Calculated properties

Task: estimate the r2SCAN result for Sr$_3$Au$_2$Ga$_9$ (No. 71).
Answer: states at the Fermi level per eV per atom of its element (Sr 4d) 0.34, states at the Fermi level per eV per atom of its element (Au 5d) 0.088, states at the Fermi level per eV per atom of its element (Ga 4s) 0.069 and states at the Fermi level per eV per atom of its element (Ga 4p) 0.23

Task: estimate the r2SCAN result for SrMg (No. 63).
Answer: states at the Fermi level per eV per atom of its element (Sr 4d) 1.23

Q: What does r2SCAN give for Ni$_8$RuS$_8$ (No. 225)?
A: The states at the Fermi level per eV per atom of its element (Ni 3d) is 0.93, the states at the Fermi level per eV per atom of its element (Ru 4d) is 0.44 and the states at the Fermi level per eV per atom of its element (S 3p) is 0.55.

Q: What does r2SCAN give for Zr$_3$Rh$_2$Cu (No. 65)?
A: The states at the Fermi level per eV per atom of its element (Zr 4d) is 0.85, the states at the Fermi level per eV per atom of its element (Rh 4d) is 0.52 and the states at the Fermi level per eV per atom of its element (Cu 3d) is 0.12.

Task: estimate the r2SCAN result for Nb2VFe (P4/mmm).
Answer: states at the Fermi level per eV per atom of its element (Nb 4d) 0.54, states at the Fermi level per eV per atom of its element (V 3d) 1.02 and states at the Fermi level per eV per atom of its element (Fe 3d) 0.55

Q: What does r2SCAN give for Ag$_{14}$AuIn (No. 38)?
A: The states at the Fermi level per eV per atom of its element (Ag 4d) is 0.038, the states at the Fermi level per eV per atom of its element (Au 5d) is 0.063, the states at the Fermi level per eV per atom of its element (In 5s) is 0.074 and the states at the Fermi level per eV per atom of its element (In 5p) is 0.48.

Q: What does r2SCAN give for CoNi$_7$Si$_8$ (No. 2)?
A: The states at the Fermi level per eV per atom of its element (Co 3d) is 0.43, the states at the Fermi level per eV per atom of its element (Ni 3d) is 0.23 and the states at the Fermi level per eV per atom of its element (Si 3p) is 0.15.

Q: What does r2SCAN+rVV10 give for V$_4$SiTe$_8$ (No. 216)?
A: The states at the Fermi level per eV per atom of its element (V 3d) is 2.39, the states at the Fermi level per eV per atom of its element (Si 3p) is 0.30, the states at the Fermi level per eV per atom of its element (Te 5s) is 0.023 and the states at the Fermi level per eV per atom of its element (Te 5p) is 0.19.

Q: What does r2SCAN give for CeFe4Al8 (I4/mmm)?
A: The states at the Fermi level per eV per atom of its element (Ce 5d) is 0.28, the states at the Fermi level per eV per atom of its element (Ce 4f) is 1.30, the states at the Fermi level per eV per atom of its element (Fe 3d) is 0.70 and the states at the Fermi level per eV per atom of its element (Al 3p) is 0.23.

Q: What does r2SCAN give for BaNiGe (No. 198)?
A: The states at the Fermi level per eV per atom of its element (Ba 5d) is 0.19, the states at the Fermi level per eV per atom of its element (Ni 3d) is 0.22, the states at the Fermi level per eV per atom of its element (Ge 4s) is 0.010 and the states at the Fermi level per eV per atom of its element (Ge 4p) is 0.24.

Q: What does r2SCAN give for SrPt$_2$GeSi (No. 129)?
A: The states at the Fermi level per eV per atom of its element (Sr 4d) is 0.37, the states at the Fermi level per eV per atom of its element (Pt 5d) is 0.33, the states at the Fermi level per eV per atom of its element (Ge 4s) is 0.032, the states at the Fermi level per eV per atom of its element (Ge 4p) is 0.45 and the states at the Fermi level per eV per atom of its element (Si 3p) is 0.34.

Q: What does r2SCAN give for Er$_2$Al$_3$Ge$_4$ (No. 64)?
A: The states at the Fermi level per eV per atom of its element (Er 5d) is 0.34, the states at the Fermi level per eV per atom of its element (Al 3p) is 0.11, the states at the Fermi level per eV per atom of its element (Ge 4s) is 0.034 and the states at the Fermi level per eV per atom of its element (Ge 4p) is 0.14.

Task: estimate the r2SCAN result for Fe6BP (C2).
Answer: states at the Fermi level per eV per atom of its element (Fe 3d) 0.59, states at the Fermi level per eV per atom of its element (B 2p) 0.15 and states at the Fermi level per eV per atom of its element (P 3p) 0.20

Task: estimate the r2SCAN result for Sc$_2$MgPd$_4$Ga (No. 166).
Answer: states at the Fermi level per eV per atom of its element (Sc 3d) 0.72, states at the Fermi level per eV per atom of its element (Pd 4d) 0.22, states at the Fermi level per eV per atom of its element (Ga 4s) 0.053 and states at the Fermi level per eV per atom of its element (Ga 4p) 0.68

Q: What does r2SCAN give for Sc$_4$GaGeO (No. 63)?
A: The states at the Fermi level per eV per atom of its element (Sc 3d) is 0.94, the states at the Fermi level per eV per atom of its element (Ga 4s) is 0.011, the states at the Fermi level per eV per atom of its element (Ga 4p) is 0.16, the states at the Fermi level per eV per atom of its element (Ge 4s) is 0.007, the states at the Fermi level per eV per atom of its element (Ge 4p) is 0.080 and the states at the Fermi level per eV per atom of its element (O 2p) is 0.023.

Q: What does r2SCAN give for Ca$_2$AuSi$_2$ (No. 12)?
A: The states at the Fermi level per eV per atom of its element (Ca 3d) is 0.26, the states at the Fermi level per eV per atom of its element (Au 5d) is 0.086 and the states at the Fermi level per eV per atom of its element (Si 3p) is 0.39.

Q: What does r2SCAN give for ordered Hf$_{0.5}$Ti$_{0.5}$Au$_3$ (No. 25)?
A: The states at the Fermi level per eV per atom of its element (Hf 5d) is 0.76, the states at the Fermi level per eV per atom of its element (Ti 3d) is 1.19 and the states at the Fermi level per eV per atom of its element (Au 5d) is 0.072.

Task: estimate the r2SCAN+rVV10 result for Ba2RhBiN (P4/mmm).
Answer: states at the Fermi level per eV per atom of its element (Ba 5d) 0.15, states at the Fermi level per eV per atom of its element (Rh 4d) 0.58, states at the Fermi level per eV per atom of its element (Bi 6s) 0.016, states at the Fermi level per eV per atom of its element (Bi 6p) 0.60 and states at the Fermi level per eV per atom of its element (N 2p) 0.34

Q: What does r2SCAN give for SrCaMg$_2$In$_4$ (No. 166)?
A: The states at the Fermi level per eV per atom of its element (Sr 4d) is 0.46, the states at the Fermi level per eV per atom of its element (Ca 3d) is 0.39, the states at the Fermi level per eV per atom of its element (In 5s) is 0.049 and the states at the Fermi level per eV per atom of its element (In 5p) is 0.34.

Q: What does r2SCAN give for Sc$_4$Ir$_2$In$_5$ (No. 10)?
A: The states at the Fermi level per eV per atom of its element (Sc 3d) is 0.65, the states at the Fermi level per eV per atom of its element (Ir 5d) is 0.24, the states at the Fermi level per eV per atom of its element (In 5s) is 0.045 and the states at the Fermi level per eV per atom of its element (In 5p) is 0.41.

Task: estimate the r2SCAN result for La$_2$Pd$_3$GaSn$_4$ (No. 115).
Answer: states at the Fermi level per eV per atom of its element (La 5d) 0.58, states at the Fermi level per eV per atom of its element (La 4f) 0.099, states at the Fermi level per eV per atom of its element (Pd 4d) 0.19, states at the Fermi level per eV per atom of its element (Ga 4s) 0.066, states at the Fermi level per eV per atom of its element (Ga 4p) 0.16 and states at the Fermi level per eV per atom of its element (Sn 5s) 0.048

Q: What does r2SCAN give for Ca$_2$Pt$_3$ZnAl$_4$ (No. 115)?
A: The states at the Fermi level per eV per atom of its element (Ca 3d) is 0.48, the states at the Fermi level per eV per atom of its element (Pt 5d) is 0.25, the states at the Fermi level per eV per atom of its element (Zn 3d) is 0.015 and the states at the Fermi level per eV per atom of its element (Al 3p) is 0.56.

Q: What does r2SCAN give for La$_2$ScRh$_3$Ge$_4$ (No. 115)?
A: The states at the Fermi level per eV per atom of its element (La 5d) is 0.48, the states at the Fermi level per eV per atom of its element (La 4f) is 0.10, the states at the Fermi level per eV per atom of its element (Sc 3d) is 0.52, the states at the Fermi level per eV per atom of its element (Rh 4d) is 0.59, the states at the Fermi level per eV per atom of its element (Ge 4s) is 0.036 and the states at the Fermi level per eV per atom of its element (Ge 4p) is 0.40.

Task: estimate the r2SCAN result for NiRhIr$_2$ (No. 25).
Answer: states at the Fermi level per eV per atom of its element (Ni 3d) 1.07, states at the Fermi level per eV per atom of its element (Rh 4d) 0.88 and states at the Fermi level per eV per atom of its element (Ir 5d) 0.84

Task: estimate the r2SCAN result for HfAlB$_4$ (No. 191).
Answer: states at the Fermi level per eV per atom of its element (Hf 5d) 0.61, states at the Fermi level per eV per atom of its element (Al 3p) 0.037 and states at the Fermi level per eV per atom of its element (B 2p) 0.10

Task: estimate the r2SCAN result for Mg$_3$Rh$_2$Cu (No. 65).
Answer: states at the Fermi level per eV per atom of its element (Rh 4d) 0.19 and states at the Fermi level per eV per atom of its element (Cu 3d) 0.022

Q: What does r2SCAN give for Au4SnSb3 (Imm2)?
A: The states at the Fermi level per eV per atom of its element (Au 5d) is 0.10, the states at the Fermi level per eV per atom of its element (Sn 5s) is 0.087, the states at the Fermi level per eV per atom of its element (Sn 5p) is 0.41, the states at the Fermi level per eV per atom of its element (Sb 5s) is 0.040 and the states at the Fermi level per eV per atom of its element (Sb 5p) is 0.52.

Task: estimate the r2SCAN+rVV10 result for BaCuSnSb (Cmcm).
Answer: states at the Fermi level per eV per atom of its element (Ba 5d) 0.29, states at the Fermi level per eV per atom of its element (Cu 3d) 0.12, states at the Fermi level per eV per atom of its element (Sn 5s) 0.074, states at the Fermi level per eV per atom of its element (Sn 5p) 0.46, states at the Fermi level per eV per atom of its element (Sb 5s) 0.044 and states at the Fermi level per eV per atom of its element (Sb 5p) 0.39

Task: estimate the r2SCAN result for Mg$_2$Pd$_3$Cu (No. 164).
Answer: states at the Fermi level per eV per atom of its element (Pd 4d) 0.17 and states at the Fermi level per eV per atom of its element (Cu 3d) 0.077

Task: estimate the r2SCAN result for Ni$_{12}$Sn$_3$As (No. 123).
Answer: states at the Fermi level per eV per atom of its element (Ni 3d) 0.39, states at the Fermi level per eV per atom of its element (Sn 5s) 0.003, states at the Fermi level per eV per atom of its element (Sn 5p) 0.11, states at the Fermi level per eV per atom of its element (As 4s) 0.009 and states at the Fermi level per eV per atom of its element (As 4p) 0.30

Q: What does r2SCAN give for Ca$_2$Au$_2$Hg$_3$ (No. 65)?
A: The states at the Fermi level per eV per atom of its element (Ca 3d) is 0.33, the states at the Fermi level per eV per atom of its element (Au 5d) is 0.036 and the states at the Fermi level per eV per atom of its element (Hg 5d) is 0.008.

Task: estimate the r2SCAN result for Li$_2$MgPd$_2$In$_2$ (No. 166).
Answer: states at the Fermi level per eV per atom of its element (Pd 4d) 0.16, states at the Fermi level per eV per atom of its element (In 5s) 0.075 and states at the Fermi level per eV per atom of its element (In 5p) 0.55